First-principles data

ordered Cs0.5Rb0.5BrF in #107
functional: r2SCAN+D3(BJ)
effective mass of electrons: 1.38 m₀